Simulation summary

monoclinic ScIn2AlN4 in P2/m by PBEsol => wavenumber of the lowest-lying optical phonon at the Brillouin zone centre (negative if imaginary) 124.3 cm-1, average ε_∞ 8.656, linear CTE α_avg (300 K) 10.42 ×10⁻⁶ K⁻¹, Grüneisen constant γ at 300 K 2.147, heat capacity at constant pressure (300 K) 162.72 J/(mol K), entropy at 298.15 K 156.32 J/(mol K)
tetragonal Zr3Cu2Zn in P4/mmm by r2SCAN => convex hull distance ΔE_hull 43 meV/atom, cohesive energy per atom 4.56 eV per atom, density of states at the Fermi energy 0.70 per eV per atom, unrenormalised electronic heat capacity coefficient 9.84 mJ/(mol K²), crystallographic density D_x 7.30 g/cc
Er4YAl15 in R-3m by r2SCAN => convex hull distance ΔE_hull 3 meV/atom, density of states at the Fermi energy 0.28 per eV per atom, unrenormalised electronic heat capacity coefficient 13.0 mJ/(mol K²), crystallographic density D_x 5.13 g/cc
NiIn4 in I41/a by PBEsol+DMFT => Sommerfeld constant 5.640 mJ/(mol K²)
BaPdPb2Sn in I4mm by r2SCAN => convex hull distance ΔE_hull 0.0 meV/atom, cohesive energy per atom 3.61 eV per atom, density of states at the Fermi energy 0.37 per eV per atom, unrenormalised electronic heat capacity coefficient 4.35 mJ/(mol K²), crystallographic density D_x 8.86 g/cc, ΔE_f with SOC -0.600 eV per atom
tetragonal Y2TiNi4Ge3 in P-4m2 by r2SCAN => convex hull distance ΔE_hull 55 meV/atom, cohesive energy per atom 5.01 eV per atom, density of states at the Fermi energy 0.55 per eV per atom, unrenormalised electronic heat capacity coefficient 13.0 mJ/(mol K²), crystallographic density D_x 7.05 g/cc
hexagonal In3Ga3Sn in P63/m by r2SCAN => convex hull distance ΔE_hull 136 meV/atom, cohesive energy per atom 2.57 eV per atom, density of states at the Fermi energy 0.44 per eV per atom, unrenormalised electronic heat capacity coefficient 7.21 mJ/(mol K²), crystallographic density D_x 6.86 g/cc, ΔE_f with SOC 0.137 eV per atom
triclinic BaCr2(P2O7)2 in P-1 by r2SCAN+U => 50 K vibrational entropy 21 J/(mol K), 100 K vibrational entropy 76 J/(mol K), 200 K vibrational entropy 204 J/(mol K), 298 K vibrational entropy 319 J/(mol K), 600 K vibrational entropy 594 J/(mol K), 1000 K vibrational entropy 836 J/(mol K)
tetragonal HfGeSe in P4/nmm by PET-OMAD-S (machine-learned potential) => wavenumber of the lowest-lying optical phonon at the Brillouin zone centre (negative if imaginary) 86.35 cm-1, linear CTE α_avg (300 K) 10.12 ×10⁻⁶ K⁻¹, basal-plane linear expansion coefficient α_⊥ at 300 K 10.65 ×10⁻⁶ K⁻¹, CTE ∥ c at 300 K 9.050 ×10⁻⁶ K⁻¹, Grüneisen constant γ at 300 K 1.604, heat capacity at constant pressure (300 K) 72.30 J/(mol K)
cubic LaY3Se4 in Pm-3m by r2SCAN+rVV10 => convex hull distance ΔE_hull 42 meV/atom, cohesive energy per atom 5.57 eV per atom, density of states at the Fermi energy 0.54 per eV per atom, unrenormalised electronic heat capacity coefficient 10.16 mJ/(mol K²), crystallographic density D_x 6.03 g/cc
hexagonal PuHS in P-6m2 by r2SCAN => convex hull distance ΔE_hull 14 meV/atom, cohesive energy per atom 4.39 eV per atom, density of states at the Fermi energy 0.17 per eV per atom, unrenormalised electronic heat capacity coefficient 1.23 mJ/(mol K²), crystallographic density D_x 9.47 g/cc, ΔE_f with SOC -1.542 eV per atom
cubic TaW in Fd-3m by r2SCAN => convex hull distance ΔE_hull 39 meV/atom, cohesive energy per atom 8.03 eV per atom, density of states at the Fermi energy 0.73 per eV per atom, unrenormalised electronic heat capacity coefficient 3.44 mJ/(mol K²), crystallographic density D_x 18.07 g/cc, ΔE_f with SOC -0.065 eV per atom
tetragonal CaAu6Al in P4/mmm by r2SCAN => convex hull distance ΔE_hull 63 meV/atom, cohesive energy per atom 3.68 eV per atom, density of states at the Fermi energy 0.40 per eV per atom, unrenormalised electronic heat capacity coefficient 7.60 mJ/(mol K²), crystallographic density D_x 12.87 g/cc, ΔE_f with SOC -0.411 eV per atom
Cu3Sb with Ag on 4 of 18 Cu sites by r2SCAN (remark: it fails the test of stability) => volume change on formation from the elements -7.13 %, ΔH_f 0.116 eV/atom, E(compound) − E(competing phases) 0.11 eV/atom
orthorhombic TiTaCo in Fmmm by PBEsol+DMFT => Sommerfeld constant 9.297 mJ/(mol K²)
AgCu2SbTe4 in I-42m by r2SCAN+rVV10, harmonic, at constant volume => r2SCAN harmonic phonon heat capacity at 298 K 193.6 J/(mol K)
orthorhombic ScHf2P in Cmcm by r2SCAN => convex hull distance ΔE_hull 51 meV/atom, cohesive energy per atom 5.86 eV per atom, density of states at the Fermi energy 0.50 per eV per atom, unrenormalised electronic heat capacity coefficient 4.68 mJ/(mol K²), crystallographic density D_x 9.19 g/cc, ΔE_f with SOC -0.830 eV per atom
orthorhombic MnUTe3 in Cmcm by r2SCAN+rVV10 => convex hull distance ΔE_hull 24 meV/atom, cohesive energy per atom 4.22 eV per atom, density of states at the Fermi energy 0.48 per eV per atom, unrenormalised electronic heat capacity coefficient 5.70 mJ/(mol K²), crystallographic density D_x 7.97 g/cc, ΔE_f with SOC -0.817 eV per atom
monoclinic Mn4Ni4GeSi3 in Pm by r2SCAN => convex hull distance ΔE_hull 6 meV/atom, cohesive energy per atom 4.59 eV per atom, density of states at the Fermi energy 0.29 per eV per atom, unrenormalised electronic heat capacity coefficient 8.3 mJ/(mol K²), crystallographic density D_x 6.91 g/cc
monoclinic Bi3Fe2GaO9 in Cc by a learned potential, harmonic, at constant volume, without any electrons' part, on a structure that the potential relaxed and DFT didn't => MLIP harmonic C_V(298 K) 303 J/(mol K)
hexagonal YSc6Zr2 in P-6m2 by r2SCAN => convex hull distance ΔE_hull 67 meV/atom, cohesive energy per atom 4.34 eV per atom, density of states at the Fermi energy 0.86 per eV per atom, unrenormalised electronic heat capacity coefficient 18.18 mJ/(mol K²), crystallographic density D_x 3.90 g/cc
cubic YBe2 in Fd-3m by r2SCAN, harmonic, at constant volume => r2SCAN harmonic phonon heat capacity at 298 K 63.6 J/(mol K)
B0.58Si0.24Y0.18O0.76N0.57 glass by r2SCAN+rVV10 (remark: a learned potential made the glass) => vibrational entropy (300 K) 1.56 k_B per atom, vibrational zero-point energy 115 meV/atom
hexagonal MoNi3 in P63/mmc by PBEsol+DMFT => Sommerfeld constant 12.816 mJ/(mol K²)